DFT results

FeAgSb$_{6}$ (iron silver antimonide) (C2/m)
functional: r²SCAN+rVV10
states at Fermi level with spin-orbit coupling: 0.33 per eV per atom

La$_{2}$ZrIr$_{4}$Ge$_{3}$ (lanthanum zirconium iridium germanide) (P$\bar{4}$m2)
functional: DFT-r2SCAN
states at Fermi level with spin-orbit coupling: 0.41 per eV per atom

Hf-Ru-Al compound Hf$_{3}$Ru$_{4}$Al (Pmmm)
functional: DFT-r2SCAN
states at Fermi level with spin-orbit coupling: 0.27 per eV per atom
cohesive energy with spin-orbit coupling: 6.61 eV/atom

La-Rh-Ir-Pt compound La$_{6}$RhIrPt$_{2}$ (R3)
functional: DFT-r2SCAN
states at Fermi level with spin-orbit coupling: 0.76 per eV per atom
cohesive energy with spin-orbit coupling: 5.33 eV/atom

MgTa$_{2}$Ru$_{5}$B$_{2}$ (magnesium tantalum ruthenium boride) (P4/mbm)
functional: DFT-r2SCAN
states at Fermi level with spin-orbit coupling: 0.51 per eV per atom
cohesive energy with spin-orbit coupling: 6.42 eV/atom

Rh$_{2}$AuSi (rhodium gold silicide) (P4/mmm)
functional: DFT-r2SCAN
states at Fermi level with spin-orbit coupling: 0.51 per eV per atom

Hf$_{2}$Ir$_{5}$Ge (hafnium iridium germanide) (Pbam)
functional: DFT-r2SCAN
states at Fermi level with spin-orbit coupling: 0.35 per eV per atom

La2Ir2Al (Immm)
functional: DFT-r2SCAN
states at Fermi level with spin-orbit coupling: 0.64 per eV per atom
cohesive energy with spin-orbit coupling: 5.65 eV/atom

Y$_{4}$InSnN$_{2}$ (yttrium indium tin nitride) (P$\bar{6}$m2)
functional: DFT-r2SCAN
states at Fermi level with spin-orbit coupling: 0.43 per eV per atom

Ca-Ir-Zn-Ga compound CaIrZnGa (Amm2)
functional: DFT-r2SCAN
states at Fermi level with spin-orbit coupling: 0.39 per eV per atom

SrPa$_{9}$O$_{20}$ (strontium protactinium oxide) (P$\bar{1}$)
functional: DFT-r2SCAN
states at Fermi level with spin-orbit coupling: 0.51 per eV per atom

YbCo$_{2}$Ge$_{2}$ (ytterbium cobalt germanide) (I4/mmm)
functional: DFT-r2SCAN
states at Fermi level with spin-orbit coupling: 1.32 per eV per atom

Zr-Mn-Sn compound Zr$_{6}$MnSn$_{2}$ (P$\bar{6}$2m)
functional: DFT-r2SCAN
states at Fermi level with spin-orbit coupling: 0.74 per eV per atom

ordered Hf$_{0.5}$Zr$_{0.5}$Ag$_{3}$ (Pmm2)
functional: DFT-r2SCAN
states at Fermi level with spin-orbit coupling: 0.59 per eV per atom

In-Ga-Sn compound In$_{3}$Ga$_{4}$Sn$_{4}$ (Amm2)
functional: DFT-r2SCAN
states at Fermi level with spin-orbit coupling: 0.44 per eV per atom

Ir3B2 (Imma)
functional: DFT-r2SCAN
states at Fermi level with spin-orbit coupling: 0.31 per eV per atom
cohesive energy with spin-orbit coupling: 6.53 eV/atom

Cs-Pd-Bi compound CsPd$_{2}$Bi (Pmmn)
functional: r²SCAN+rVV10
states at Fermi level with spin-orbit coupling: 0.47 per eV per atom

Ca-Ir-Zn-Al compound CaIrZnAl (Amm2)
functional: DFT-r2SCAN
states at Fermi level with spin-orbit coupling: 0.41 per eV per atom
cohesive energy with spin-orbit coupling: 3.94 eV/atom

LiNp2F8 (C2/m)
functional: DFT-r2SCAN
states at Fermi level with spin-orbit coupling: 0.68 per eV per atom

La-Au-In compound La$_{6}$Au$_{2}$In (Immm)
functional: DFT-r2SCAN
states at Fermi level with spin-orbit coupling: 1.20 per eV per atom

W-Fe-Ni compound W$_{2}$FeNi$_{6}$ (C2/m)
functional: DFT-r2SCAN
states at Fermi level with spin-orbit coupling: 0.86 per eV per atom
cohesive energy with spin-orbit coupling: 5.18 eV/atom

Ni$_{5}$SiSb (P4/mmm)
functional: DFT-r2SCAN
states at Fermi level with spin-orbit coupling: 0.55 per eV per atom

ScAu5 (C2/m)
functional: DFT-r2SCAN
states at Fermi level with spin-orbit coupling: 0.39 per eV per atom

MnSn$_{2}$ (manganese distannide) (I4/mcm)
functional: DFT-r2SCAN
states at Fermi level with spin-orbit coupling: 0.37 per eV per atom